First-principles data

When perovskite LTON (Imma) is calculated with r2SCAN, the D_calc is 6.33 g/cc, the formation energy with respect to competing phases is 51 meV atom⁻¹ and the cohesion energy is 6.75 eV per atom.